First-principles data

| Crystal | Space group | System | Functional | Remark | Result |
|---|---|---|---|---|---|
| ordered Hg0.25Cd0.75Se | No. 215 | substitutional Li impurity at the Cd site (Li_Cd) | r²SCAN+rVV10 with HSE06 band edges | further charges may be stable | (−/+) thermodynamic transition level above the valence band edge 0.06 eV; (−/+) thermodynamic transition level below the conduction band edge 1.01 eV |
| ordered Hf0.5Zr0.5O2 | No. 7 | Ta-Sr pair (Ta_Hf–Sr_Hf), alloy with ordered site occupancy | r2SCAN | the host may rearrange around Sr_Hf–Ta_Hf(+1) | (−/+) thermodynamic transition level above the valence band edge 0.26 eV |
| cubic BAs | - | Si-Si pair (Si_B–Si_B) | r2SCAN | - | (+/2+) thermodynamic transition level above the valence band edge 1.08 eV; (0/+) thermodynamic transition level above the valence band edge 1.19 eV |
| Ba2OTe | P4/nmm | O vacancy | r²SCAN+rVV10 with HSE06 band edges | further charges may be stable | (+/2+) thermodynamic transition level above the valence band edge 1.56 eV; (+/2+) thermodynamic transition level below the conduction band edge 1.04 eV |
| Nd4Na5Si4O16F | No. 82 | substitutional P impurity at the Si site (P_Si) | DD-RSH-CAM | 4f levels left out | (−/+) thermodynamic transition level above the valence band edge 7.29 eV; (−/+) thermodynamic transition level below the conduction band edge 1.15 eV |
| BaAs2F12 | No. 1 | substitutional Ge impurity at the As site (Ge_As), 1a (0.9, 0.67, 0.74) | HSE06 | further charges may be stable | (0/+) thermodynamic transition level above the valence band edge 0.42 eV; (0/+) thermodynamic transition level below the conduction band edge 7.64 eV; (−/0) thermodynamic transition level above the valence band edge 2.48 eV; (−/0) thermodynamic transition level below the conduction band edge 5.57 eV |
| Sc3YSe6 | No. 11 | substitutional Mg impurity at the Sc site (Mg_Sc), 2e Wyckoff site, (x, y, z) = (0.17, 0.25, 0.6) | r²SCAN with HSE06 band edges | - | (−/0) thermodynamic transition level above the valence band edge 0.03 eV; (−/0) thermodynamic transition level below the conduction band edge 1.14 eV |
| MgSiAsP | No. 24 | Si-on-Mg antisite defect (Si_Mg) | HSE06 | - | (+/2+) thermodynamic transition level above the valence band edge 1.16 eV; (+/2+) thermodynamic transition level below the conduction band edge 0.73 eV; (0/+) thermodynamic transition level above the valence band edge 1.40 eV; (0/+) thermodynamic transition level below the conduction band edge 0.50 eV |
| NbScO4 | No. 30 | substitutional Cl impurity at the O site (Cl_O), 4c (0.19, 0.21, 0.29) | HSE06 | further charges may be stable | (0/+) thermodynamic transition level above the valence band edge 4.06 eV; (0/+) thermodynamic transition level below the conduction band edge 0.86 eV |
| InCdPSe | No. 160 | Cd-on-In antisite defect (Cd_In) | r²SCAN+rVV10 with HSE06 band edges | - | (−/0) thermodynamic transition level above the valence band edge 0.05 eV; (−/0) thermodynamic transition level below the conduction band edge 1.31 eV |
| spodumene (AlLiSi2O6) | - | substitutional Mg impurity at the Al site (Mg_Al) | r²SCAN with HSE06 band edges | further charges may be stable | (−/0) thermodynamic transition level above the valence band edge 1.91 eV; (−/0) thermodynamic transition level below the conduction band edge 5.64 eV |
| Zr3Sr2O8 | No. 12 | Zr-on-Sr antisite defect (Zr_Sr) | DD-RSH-CAM | further charges may be stable | (+/2+) thermodynamic transition level above the valence band edge 6.17 eV; (+/2+) thermodynamic transition level below the conduction band edge 1.02 eV |
| α-quartz SiO2 | P3221 | S on O's site next to a vacancy of O | r2SCAN | S_O–v_O(-2) has rearranged away from the named sites; the host may rearrange around S_O–v_O(-2) | (2−/−) thermodynamic transition level above the valence band edge 6.94 eV |
| TeO3 | R-3c | Ni on Te's site | HSE06 | - | (−/3+) thermodynamic transition level above the valence band edge 1.14 eV; (−/3+) thermodynamic transition level below the conduction band edge 1.79 eV; (2−/−) thermodynamic transition level above the valence band edge 1.53 eV; (2−/−) thermodynamic transition level below the conduction band edge 1.40 eV |
| smithsonite (ZnCO3) | R-3c | F on O's site | r²SCAN with HSE06 band edges | - | (0/+) thermodynamic transition level above the valence band edge 3.94 eV; (0/+) thermodynamic transition level below the conduction band edge 1.89 eV; (−/0) thermodynamic transition level above the valence band edge 4.25 eV; (−/0) thermodynamic transition level below the conduction band edge 1.57 eV |
| Si-I | - | In-B pair (In_Si–B_Si) | r2SCAN | - | (−/0) thermodynamic transition level above the valence band edge 0.10 eV; (2−/−) thermodynamic transition level above the valence band edge 0.45 eV |
| Mo2Zn3O9 | No. 11 | Zn vacancy (V_Zn), 2e Wyckoff site, (x, y, z) = (0.1, 0.25, 0.76) | HSE06 | - | (+/2+) thermodynamic transition level above the valence band edge 0.16 eV; (+/2+) thermodynamic transition level below the conduction band edge 4.34 eV; (2−/−) thermodynamic transition level above the valence band edge 1.42 eV; (2−/−) thermodynamic transition level below the conduction band edge 3.07 eV |
| WMg3N4 | No. 31 | Mg vacancy (V_Mg), 2a (0, 0.16, 0) | HSE06 | - | (2−/−) thermodynamic transition level above the valence band edge 1.41 eV; (2−/−) thermodynamic transition level below the conduction band edge 3.41 eV |
| olivine-type Mg2GeSe4 | - | H interstitial (H_i) | r²SCAN with HSE06 band edges | - | (−/+) thermodynamic transition level above the valence band edge 1.73 eV; (−/+) thermodynamic transition level below the conduction band edge 0.70 eV |
| tilasite (CaMgAsO4F) | - | As vacancy (V_As) | HSE06 | - | (+/2+) thermodynamic transition level above the valence band edge 1.77 eV; (+/2+) thermodynamic transition level below the conduction band edge 4.55 eV; (0/+) thermodynamic transition level above the valence band edge 3.34 eV; (0/+) thermodynamic transition level below the conduction band edge 2.98 eV; (−/0) thermodynamic transition level above the valence band edge 3.50 eV; (−/0) thermodynamic transition level below the conduction band edge 2.81 eV |
| BiF5 | No. 87 | substitutional Zr impurity at the Bi site (Zr_Bi) | r²SCAN+rVV10 with HSE06 band edges | - | (0/+) thermodynamic transition level above the valence band edge 1.20 eV; (0/+) thermodynamic transition level below the conduction band edge 2.92 eV; (−/0) thermodynamic transition level above the valence band edge 2.79 eV; (−/0) thermodynamic transition level below the conduction band edge 1.33 eV |
| high-temperature clinoenstatite (MgSiO3) | - | substitutional P impurity at the Si site (P_Si) | r²SCAN with HSE06 band edges | - | (−/+) thermodynamic transition level above the valence band edge 5.02 eV; (−/+) thermodynamic transition level below the conduction band edge 1.56 eV |
| CuCaN | No. 131 | Cu self-interstitial (Cu_i) | HSE06 | - | (0/+) thermodynamic transition level above the valence band edge 1.37 eV; (0/+) thermodynamic transition level below the conduction band edge 0.01 eV |
| wurtzite AlN | No. 186 | Mg-B pair (Mg_Al–B_Al) | PBE0 | - | (0/+) thermodynamic transition level above the valence band edge 0.60 eV; (−/0) thermodynamic transition level above the valence band edge 1.75 eV |
| TiGeO4 | No. 14 | O vacancy (V_O), 4e Wyckoff site, (x, y, z) = (0.35, 0.7, 0.66) | DD-RSH-CAM | further charges may be stable | (+/2+) thermodynamic transition level above the valence band edge 3.38 eV; (+/2+) thermodynamic transition level below the conduction band edge 0.84 eV; (0/+) thermodynamic transition level above the valence band edge 4.11 eV; (0/+) thermodynamic transition level below the conduction band edge 0.11 eV |
| Mg2Na14Te9 | No. 147 | Mg self-interstitial (Mg_i) | HSE06 | further charges may be stable | (0/2+) thermodynamic transition level above the valence band edge 2.23 eV; (0/2+) thermodynamic transition level below the conduction band edge 0.80 eV |
| Zr3GeO8 | I-42m | interstitial Ge | HSE06 | - | (2+/4+) thermodynamic transition level above the valence band edge 3.14 eV; (2+/4+) thermodynamic transition level below the conduction band edge 2.58 eV; (0/2+) thermodynamic transition level above the valence band edge 3.52 eV; (0/2+) thermodynamic transition level below the conduction band edge 2.20 eV; (2−/0) thermodynamic transition level above the valence band edge 4.51 eV; (2−/0) thermodynamic transition level below the conduction band edge 1.21 eV |
| ilmenite SnTiO3 | - | substitutional Al impurity at the Ti site (Al_Ti) | HSE06 | - | (−/0) thermodynamic transition level above the valence band edge 0.01 eV; (−/0) thermodynamic transition level below the conduction band edge 1.88 eV |
| Ge4Se3S | P-1 | Se on Ge's site, site 2i at 0.24 0.62 0.62 | HSE06 | - | (2−/0) thermodynamic transition level above the valence band edge 0.73 eV; (2−/0) thermodynamic transition level below the conduction band edge 0.74 eV |
| BiAg3O3 | No. 80 | O vacancy (V_O), Wyckoff site 8b, x = 0.04, y = 0.91, z = 0.66 | HSE06 | - | (+/2+) thermodynamic transition level above the valence band edge 0.92 eV; (+/2+) thermodynamic transition level below the conduction band edge 1.70 eV; (0/+) thermodynamic transition level above the valence band edge 0.94 eV; (0/+) thermodynamic transition level below the conduction band edge 1.67 eV |
| Rb4Mg3H10 | Cmce | Li on Mg's site, site 4a at 0 0 0 | HSE06 | - | (−/+) thermodynamic transition level above the valence band edge 2.16 eV; (−/+) thermodynamic transition level below the conduction band edge 2.31 eV |
| ZnAgPO4 | No. 14 | Zn vacancy (V_Zn) | r²SCAN with HSE06 band edges | further charges may be stable | (2−/−) thermodynamic transition level above the valence band edge 2.32 eV; (2−/−) thermodynamic transition level below the conduction band edge 1.27 eV |